formula & symmetry & method & result & measured \\
\hline
Fe$_{3}$Co$_{4}$Ge & Im$\bar{3}$m, #229 & PBE & magnetization M 1.80 μB/atom & - \\
Cs$_{2}$Hg$_{6}$S$_{7}$ & P4$_{2}$nm, #102 & r²SCAN+rVV10 & theoretical density 6.87 g/cm3; cohesive energy 2.38 eV per atom & density = 6.789 g/cm³ (215 K, X-ray density) \\
LiBeB & Pnma, #62 & r2SCAN & theoretical density 1.40 g/cm3; E$_{hull}$ (compound itself excluded from the hull) 25 meV per atom; cohesive energy 3.99 eV per atom; DOS(E$_{F}$) 0.11 per eV per atom & - \\
YNi$_{4}$CuP$_{3}$ & Cmcm, #63 & r2SCAN & magnetization M 0.00 μB/atom & - \\